1. Ag2Sc2HfS6 (silver scandium hafnium sulfide) (P-31m, no. 162): r²SCAN rms displacement at 298 K (Ag, c) 0.113 Å, rms displacement at 298 K (Ag, perpendicular to c) 0.222 Å, rms displacement at 298 K (Sc, c) 0.100 Å, rms displacement at 298 K (Sc, perpendicular to c) 0.088 Å, rms displacement at 298 K (Hf, c) 0.109 Å, rms displacement at 298 K (Hf, perpendicular to c) 0.085 Å